1. VSe4Br [No. 15]: r2SCAN+rVV10 closest Se–Se contact distance 2.39 Å, minimum V–Se interatomic distance 2.53 Å, minimum Se–Br interatomic distance 2.91 Å
2. Ba2Au6ZnSi [No. 225]: r2SCAN minimum Au–Si interatomic distance 2.44 Å, minimum Au–Zn interatomic distance 2.52 Å, minimum Ba–Au interatomic distance 3.51 Å
3. Y7IrS5 [No. 36]: r2SCAN minimum Y–S interatomic distance 2.71 Å, minimum Y–Ir interatomic distance 2.78 Å
4. RhSbF6 [Fm-3m]: r2SCAN minimum Rh–F interatomic distance 2.00 Å, minimum Sb–F interatomic distance 2.15 Å